DFT results

[r²SCAN] La12Ni6O25 [C222, no. 21], neutral vacancy on the oxygen sublattice (V_O): change in net spin moment caused by a single vacancy = 4.15 μB
[GGA-PBEsol] MgAuZn2 [I4/mmm], neutral Mg vacancy: change in net spin moment caused by a single vacancy = 0.00 μB
[r²SCAN] B2DyRu [Pnma, no. 62], neutral vacancy on the dysprosium sublattice (V_Dy) (remark: 4f moments left out): change in net spin moment caused by a single vacancy = 0.00 μB
[r2SCAN+rVV10] GaN5O14 [C2, no. 5], neutral vacancy on the oxygen sublattice (V_O): change in net spin moment caused by a single vacancy = 0.00 μB
[r²SCAN] BiLiPt [F-43m, no. 216], neutral vacancy on the platinum sublattice (V_Pt): change in net spin moment caused by a single vacancy = 0.00 μB
[r²SCAN] Hf7Li8N12 [C2/m, no. 12], neutral vacancy on the nitrogen sublattice (V_N): change in net spin moment caused by a single vacancy = 0.00 μB
[r2SCAN+rVV10] Cd2Hg2Te5Zn [I-4m2, no. 119], neutral vacancy on the cadmium sublattice (V_Cd): change in net spin moment caused by a single vacancy = 0.00 μB
[r²SCAN] Li2O6TeZr [R3, no. 146], neutral vacancy on the oxygen sublattice (V_O): change in net spin moment caused by a single vacancy = 0.00 μB